Simulation summary

MoO₆W (space group P4/mmm)
functional: PET-OMAD-S (machine-learned potential)
conventional cell volume: 109.7 Å³
number of formula units Z: 1

ClCs₂ORb (space group P4/mbm)
functional: DFT-PBEsol
volume of the unit cell (Z = 2): 338.9 Å³

Bi₂O₆ZnZr (space group P2₁)
functional: r2SCAN+rVV10
cell volume: 835.8 Å³
number of formula units Z: 6
volume per atom: 13.93 Å³

CoF₆Li₂Mg (space group R3)
functional: mBEEF
unit cell volume (hexagonal axes): 304.5 Å³
number of formula units Z: 3

InMgPt₂ (space group P4/mmm)
functional: DFT (LDA)
volume of the unit cell: 64.84 Å³
number of formula units Z: 1
volume per atom: 16.21 Å³

HfTaC2 (space group R-3m)
functional: DFT-r2SCAN
unit cell volume (hexagonal axes, 12 atoms): 140.8 Å³
volume per atom: 11.73 Å³

Sb₄Te₃ (space group R-3m)
functional: MS-B86bl
volume of the unit cell (hexagonal axes, 21 atoms): 662.1 Å³

GaHfV (space group P4/nmm)
functional: TM
volume of the unit cell: 99.06 Å³
number of formula units Z: 2

Ba₃Y (space group P4/mmm)
functional: WC
remark: doubtful: it relaxed to a cell whose proportions differ from the given one's by over 8%
cell volume V (Z = 1): 180.4 Å³
volume per atom: 45.10 Å³

Li3BN2 (space group C2/m)
functional: r2SCAN+rVV10
unit cell volume (Z = 2): 109.6 Å³

Mg7Al2O10 (space group P2/m)
functional: r2SCANh
cell volume: 702.2 Å³
number of atoms in the cell: 76

HfZrPt2Se8 (space group C2/m)
functional: optB88-vdW
conventional cell volume: 576.9 Å³
number of formula units Z: 2
volume per atom: 24.04 Å³

GaInNa₂Te₄ (space group Amm2)
functional: DFT-PBEsol
unit cell volume: 569.5 Å³
number of formula units Z: 2

Cr₈F₄₈SnTi₇ (space group I4/mmm)
functional: r2SCAN+U
unit-cell volume (Z = 2): 2004 Å³

Ag₁₆Ca₇CuSe₁₆ (space group Cm)
functional: r2SCANh
cell volume: 1848 Å³
number of atoms in the cell: 80

CuAu-ordered InGaP2 (space group P-4m2)
functional: DFT-r2SCAN
unit cell volume: 91.47 Å³
number of atoms in the cell: 4

Ge₄MoSi₄WZr₂ (space group C222)
functional: PET-OMat-S (machine-learned potential)
unit cell volume: 380.7 Å³
number of formula units Z: 2
volume per atom: 15.86 Å³

TiBiSc2O6 (space group R32)
functional: DFT-PBE
unit cell volume (hexagonal axes, 30 atoms): 386.8 Å³
volume per atom: 12.89 Å³

Ba₃BeN₂O (space group P4/mmm)
functional: DFT-HSE06
volume of the conventional unit cell: 143.7 Å³
number of atoms in the cell: 7

GePb₃Te₈ (space group P422)
functional: DFT-PBEsol
unit-cell volume: 370.1 Å³
number of formula units Z: 1

Ge₄La₃ScSi₄ (space group C222)
functional: PET-OMAD-S (machine-learned potential)
volume of the unit cell: 506.9 Å³
number of formula units Z: 2

AsGeNa (space group R3m)
functional: DFT-r2SCAN
cell volume (hexagonal axes, Z = 3): 210.9 Å³

BaSr3 (space group Fm-3m)
functional: PET-OMAD-S (machine-learned potential)
cell volume: 846.7 Å³
number of atoms in the cell: 16

sodium monophosphide (space group P2₁2₁2₁)
functional: DFT-r2SCAN
unit cell volume (16 atoms): 340.0 Å³
volume per atom: 21.25 Å³

Ca₂Fe₃O₈ (space group C2)
functional: DFT-r2SCAN
volume of the unit cell: 306.5 Å³
number of atoms in the cell: 26

zinc-blende GeSi
functional: DFT-PBE
cell volume: 177.1 Å³
number of formula units Z: 4

hcp technetium (space group P6₃/mmc)
functional: MS2
unit-cell volume (2 atoms): 28.16 Å³

MnPTa (space group Pnma)
functional: DFT-PBE
conventional cell volume: 155.8 Å³
number of atoms in the cell: 12

C₂HfTi (space group P6₃mc)
functional: PET-MAD-S 1.6 (machine-learned potential)
volume of the unit cell (8 atoms): 104.3 Å³

Co₃MnY₂ (space group C2/m)
functional: DFT-r2SCAN
unit cell volume: 195.7 Å³
number of atoms in the cell: 12

Ba2MgPt4Sb3 (space group P-4m2)
functional: DFT-r2SCAN
volume of the unit cell: 237.9 Å³
number of atoms in the cell: 10

Ba₃InO (space group Pm-3m)
functional: SCAN
cell volume (Z = 1): 165.0 Å³